Ga4CN2O (#121) by r²SCAN -> unit cell volume 189.0 Å³, number of atoms in the cell 16, volume per atom 11.81 Å³
barium strontium ruthenium oxide BaSrRu2O6 (#38) by PBE -> unit cell volume 261.2 Å³, number of atoms in the cell 20
TiTa5C6 (P-3m1) by PET-OMAD-S (machine-learned potential) -> unit cell volume 129.3 Å³, number of formula units Z 1
NaNCS (R3m) by r²SCAN -> unit cell volume (hexagonal axes) 232.3 Å³, number of atoms in the cell 12, volume per atom 19.36 Å³